DFT results

Task: estimate the r2SCAN result for amorphous Zr77P23 (remark: a learned potential made the glass).
Answer: mass per unit volume 6.24 g/cm3

Q: What does r2SCAN+U give for GaMoO2 in P2/c, no. 13?
A: The theoretical density is 6.14 g/cm3.

Q: What does r2SCAN give for In2Ga2AsSb2P in Pm?
A: The theoretical density is 5.353 g/cm3, the mean nearest-neighbour distance is 2.546 angstrom, the a is 7.081 angstrom, the lattice constant b is 4.236 angstrom, the lattice constant c is 7.430 angstrom and the conventional-cell β is 90.09 degrees.

Task: estimate the vdW-DF-cx result for MoSiSe4 in P-3m1, no. 164.
Answer: theoretical density 5.89 g/cm3, ΔE vs. competing phases 42 meV per atom and total DOS at the Fermi energy 0.04 per eV per atom